Ga$_{16}$PtCa$_{7}$Se$_{16}$S$_{16}$ in P2, No. 3, element: Pt
functional: a learned potential, harmonic, at constant volume, without any electrons' part, on a structure that the potential relaxed and DFT didn't
constant-volume heat capacity C$_{V}$ at 298 K (MLIP, harmonic approximation): 1282 J/(mol K)

MnLa$_{2}$SrO$_{6}$ in P2$_{1}$/c, No. 14
functional: PET-OMat, harmonic, at constant volume, on a structure that the potential relaxed and DFT didn't
constant-volume heat capacity C$_{V}$ at 298 K (MLIP, harmonic approximation): 208 J/(mol K)

NbNiLaPbO$_{6}$ in P-1, No. 2
functional: a learned potential, harmonic, at constant volume, without any electrons' part, on a structure that the potential relaxed and DFT didn't
constant-volume heat capacity C$_{V}$ at 298 K (MLIP, harmonic approximation): 203 J/(mol K)

Zr$_{3}$SeS$_{5}$ in Pnma, No. 62
functional: a learned potential, harmonic, at constant volume, on a structure that the potential relaxed and DFT didn't
constant-volume heat capacity C$_{V}$ at 298 K (MLIP, harmonic approximation): 204.3 J/(mol K)

ordered Sn$_{0.5}$Ge$_{0.5}$O$_{2}$ in P2/c, No. 13
functional: PET-MAD, harmonic, at constant volume, on a structure that the potential relaxed and DFT didn't
constant-volume heat capacity C$_{V}$ at 298 K (MLIP, harmonic approximation): 53.1 J/(mol K)

SnHf$_{3}$O$_{8}$ in C2/c, No. 15
functional: a learned potential, harmonic, at constant volume, on a structure that the potential relaxed and DFT didn't
constant-volume heat capacity C$_{V}$ at 298 K (MLIP, harmonic approximation): 224 J/(mol K)

Mn$_{2}$W$_{5}$B$_{6}$ in Amm2, No. 38
functional: a learned potential, harmonic, at constant volume, without any electrons' part, on a structure that the potential relaxed and DFT didn't
constant-volume heat capacity C$_{V}$ at 298 K (MLIP, harmonic approximation): 244 J/(mol K)

GaNbO3 in Pc
functional: PET-MAD, harmonic, at constant volume, on a structure that the potential relaxed and DFT didn't
constant-volume heat capacity C$_{V}$ at 298 K (MLIP, harmonic approximation): 98.0 J/(mol K)

ZnCu$_{2}$Ge$_{2}$ in P3m1, No. 156
functional: PET-MAD, harmonic, at constant volume, on a structure that the potential relaxed and DFT didn't
constant-volume heat capacity C$_{V}$ at 298 K (MLIP, harmonic approximation): 117.5 J/(mol K)

BePt$_{5}$Rh$_{2}$TiSi in I4mm, No. 107
functional: a learned potential, harmonic, at constant volume, without any electrons' part, on a structure that the potential relaxed and DFT didn't
constant-volume heat capacity C$_{V}$ at 298 K (MLIP, harmonic approximation): 226 J/(mol K)

La$_{4}$AsO$_{2}$ in Cmcm, No. 63
functional: PET-OMat, harmonic, at constant volume, on a structure that the potential relaxed and DFT didn't
constant-volume heat capacity C$_{V}$ at 298 K (MLIP, harmonic approximation): 165.9 J/(mol K)

InMgPbNaSe$_{4}$ in Imma, No. 74
functional: a learned potential, harmonic, at constant volume, on a structure that the potential relaxed and DFT didn't
constant-volume heat capacity C$_{V}$ at 298 K (MLIP, harmonic approximation): 192.8 J/(mol K)